First-principles data

Formula	Space group	System	Method	Surface formation energy [J m⁻²]
Ca2GeB2O7(201) slab	P-42_1m, #113	O termination above O, O and B	r²SCAN	0.72
silver(I) tellurite (Ag2TeO3)	P2_1/c, #14	(010) surface	r²SCAN	0.38
Sr3GeO5	I4/mcm	(100) surface	r²SCAN	0.99
DyCsSb2Te5(100) slab	Pnma, #62	-	r²SCAN	0.26
Zr3ON(10-11) slab	R-3, #148	-	r²SCAN	1.88
ZrTiN2	R-3m	(0001) surface, ending in half a plane of Zr over N	r²SCAN	3.07
MgGeSb2	I-42d	(001) surface, ending in half a plane of Sb over MgGe	r2SCAN+rVV10	0.69
SnNi(100) slab	C2/m, #12	spin-paired calculation	r²SCAN	1.09
Zr8CuN8S5(0001) slab	R3m, #160	-	r²SCAN	0.30
BaSr2In3	P4/mmm	(110) surface, 8.6 Å film	r²SCAN	0.56
ZnTi8Sb2(100) slab	C2/m, #12	13.5 Å slab	r2SCAN+rVV10	1.58
MgZn3Be4Te8	P-4	(100) surface	r²SCAN	0.54